Ba<sub>3</sub>LaZn<sub>4</sub> [P4/mmm] by r2SCAN -> real part of the dielectric function at 633 nm -6.3, imaginary part of the dielectric function at 633 nm 15
tetragonal NdPd2O4 [I4_1/a] by r2SCAN -> real part of the dielectric function at 633 nm 5.1, imaginary part of the dielectric function at 633 nm 0.82
BaInGa [P4/nmm] by r2SCAN -> real part of the dielectric function at 633 nm -3.1, imaginary part of the dielectric function at 633 nm 33
Co<sub>3</sub>Ir<sub>2</sub> [R-3m] by r2SCAN -> real part of the dielectric function at 633 nm -16, imaginary part of the dielectric function at 633 nm 27